Calculated properties

## TbPd2Zn [#225]
PBE results
remark: 4f moments left out
net spin moment: 0.00 μB/atom

## Tl5Se2Cl [#140]
r2SCAN+rVV10 results
net spin moment: 0.00 μB/atom

## BaAlSn [P-6m2]
r2SCAN+rVV10 results
net spin moment: 0.00 μB/atom

## Ba2H3Br [P-3m1]
r2SCAN results
net spin moment: 0.00 μB/atom

## Li2SrCa2 [#139]
r2SCAN results
net spin moment: 0.00 μB/atom

## Pr2CuSb4 [#115]
r2SCAN+rVV10 results
remark: 4f moments left out
net spin moment: 0.00 μB/atom

## CrP4 [#15]
r2SCAN+rVV10 results
net spin moment: 0.00 μB/atom

## La3Sb [#221]
PBE results
net spin moment: 0.00 μB/atom

## monoclinic Li3InCl6
PBEsol results
net spin moment: 0.00 μB/atom

## Pb2LaCl2F5 [#44]
r2SCANh results
net spin moment: 0.00 μB/atom

## SrNi3O6 [#12]
r2SCAN results
remark: the magnetic order is undecided
net spin moment: 0.20 μB/atom

## Cu2GeS3 [#36]
HSE06 results
net spin moment: 0.00 μB/atom

## PaIr2P2 [#164]
r2SCAN results
net spin moment: 0.00 μB/atom

## LiZnVS4 [#82]
r2SCAN+rVV10 results
net spin moment: 0.00 μB/atom

## GeSiSbP3 [Pnma]
r2SCANh results
net spin moment: 0.00 μB/atom

## Ca2PbSnSe4 [#65]
r2SCAN+rVV10 results
net spin moment: 0.00 μB/atom